First-principles data

MnPbF<sub>8</sub>(100) slab (space group C2/m) by r2SCAN+rVV10 -> surface semilocal ionisation energy 9.95 eV, surface semilocal electron affinity 7.63 eV
InYBa<sub>2</sub>Se<sub>5</sub>(100) slab (space group Cmc2<sub>1</sub>) by r2SCAN+rVV10 -> surface semilocal ionisation energy 5.03 eV, surface semilocal electron affinity 3.45 eV
CaMg<sub>2</sub>Mn<sub>2</sub>C<sub>5</sub>N<sub>10</sub>(51-1) slab (space group C2/m), against: CdTe by r2SCAN+rVV10 -> surface semilocal ionisation energy 4.42 eV, surface semilocal electron affinity 1.98 eV